DFT results

* Mo2SSe3 in Cm: rev-vdW-DF2 ΔE relative to the P21/m configuration 3.219 meV/atom